RuIrGa2 (Fm-3m) / HSE06 (remark: doubtful) / average Fermi velocity: 11.85 10⁵ m/s
W3Mn (Fm-3m) / r²SCAN (remark: doubtful) / average Fermi velocity: 4.355 10⁵ m/s
HfWB2 (Amm2) / SCAN (remark: doubtful) / average Fermi velocity: 4.978 10⁵ m/s
ordered Mg0.25Cd0.75 (I4/mmm) / r²SCAN+D3(BJ) (remark: doubtful) / average Fermi velocity: 12.01 10⁵ m/s
fcc Pd / LDA / average Fermi velocity: 3.081 10⁵ m/s / modulus of rigidity (Hill average): 57.18 GPa / E_Hill: 158.2 GPa / total energy with respect to the P63/mmc structure: -13.38 meV/atom / polycrystalline Poisson's ratio ν (Hill average): 0.383 / longitudinal wave velocity of the polycrystalline aggregate: 4.927 km s⁻¹; vs measured: shear modulus = 43 GPa (polycrystal, coarse-grained, fully dense), Young's modulus = 121 GPa (isotropic mean value), Poisson's ratio = 0.39 (296 K, annealed), longitudinal speed of sound = 4540 m/s, or 4.54 km/s (fcc, 293 K)
CV2 (P-3m1), +2% biaxial strain in the (11-20) plane / r²SCAN / average Fermi velocity: 2.343 10⁵ m/s / ΔE vs. the undeformed cell: 13.10 meV/atom / avg. in-plane stress (+ = tension): 9.446 GPa